DFT results

With r2SCAN, we obtain for rhombohedral LaFeCo₂ (R3̄m) an energy above hull (E_hull) of 171 meV/atom, a cohesive energy Ec of 4.49 eV atom⁻¹, a DOS at the Fermi level of 0.60 per eV per atom, a γ_bare of 5.64 mJ/(mol K²) and a ρ of 7.06 g/cm^3. Calculations on monoclinic Ba₈NiAu₂ (C2/m) with r2SCAN yield an energy above hull (E_hull) of 40 meV/atom, a cohesive energy Ec of 2.81 eV atom⁻¹, a DOS at the Fermi level of 0.86 per eV per atom, a γ_bare of 22.2 mJ/(mol K²), a ρ of 4.85 g/cm^3 and a spin-orbit-corrected formation energy per atom of -0.280 eV atom⁻¹. With r2SCAN, we obtain for orthorhombic YAgAu (Cmcm) an energy above hull (E_hull) of 0.0 meV/atom, a cohesive energy Ec of 4.12 eV atom⁻¹, a DOS at the Fermi level of 0.36 per eV per atom, a γ_bare of 2.58 mJ/(mol K²), a ρ of 10.36 g/cm^3 and a spin-orbit-corrected formation energy per atom of -0.663 eV atom⁻¹. Calculations on rhombohedral Y₈CAs₃Se₄ (R3̄m) with r2SCAN yield an energy above hull (E_hull) of 24 meV/atom, a cohesive energy Ec of 5.53 eV atom⁻¹, a DOS at the Fermi level of 0.32 per eV per atom, a γ_bare of 12.2 mJ/(mol K²) and a ρ of 5.61 g/cm^3.